First-principles data

| crystal | space group | theory | result |
|---|---|---|---|
| A-type Y2O3 | - | DFT-HSE06 | unit-cell volume (Z = 1) 67.25 Å³; volume per atom 13.45 Å³ |
| cubic Ti6ZnGa | Pm-3 | DFT-PBEsol | cell volume 124.6 Å³; number of formula units Z 1 |
| wurtzite InAs | - | GFN1-xTB (tight binding) | unit cell volume 112.4 Å³; number of formula units Z 2 |
| tetragonal TiHfCN | P4/mmm | DFT-PBEsol | unit cell volume 43.41 Å³; number of atoms in the cell 4 |